First-principles data

BeSr3N2O [No. 123]; TPSS; average electron effective mass: 0.29 m₀